Simulation summary

With DFT (PBEsol), we obtain for Ti3NbC2N2 (R-3m) a cell volume (hexagonal axes) of 237.7 Å³ and a number of atoms in the cell of 24.

With DFT (PBEsol), we obtain for Gd3S2F4 (I4/mmm) a cell volume V of 289.6 Å³, a number of atoms in the cell of 18 and a volume per atom of 16.09 Å³.